* Al2GaP3 (Imm2, orthorhombic): HSE06@PBE theoretical band gap 2.28 eV
* dithulium trisulfide (Fddd, orthorhombic): HSE06 (remark: 4f levels left out) theoretical band gap 2.68 eV [experimental value: Tm2S3 (cubic): band gap = 2.43 eV]